Cd3 S8 Zn5 [Cm] by MACE-MPA-0 (machine-learned potential) => volume of the unit cell 714.4 Å³, number of formula units Z 2
Hf1 Sb1 Zn1 [P4/nmm] by HISS => volume of the unit cell (Z = 2) 126.2 Å³
Hf3 O8 Ti1 [I$\bar{4}$2m] by r²SCAN => volume of the unit cell 261.4 Å³, number of formula units Z 2, volume per atom 10.89 Å³
hcp Co [P63/mmc] by GGA-PBE => volume of the unit cell 21.65 Å³, number of atoms in the cell 2
SrBiO3 [P21/c] by r²SCAN => volume of the unit cell (20 atoms) 309.6 Å³
RbNaBeI4 [P21/m] by r²SCAN+rVV10 => volume of the unit cell (14 atoms) 515.1 Å³
As1 Se3 Te1 [P2$_{1}$/m] by r²SCAN+rVV10 => volume of the unit cell (10 atoms) 259.0 Å³
Mo1 Se8 W3 [Pmm2] by PET-OMat-S+D3(BJ) (machine-learned potential) => volume of the unit cell 239.2 Å³, number of atoms in the cell 12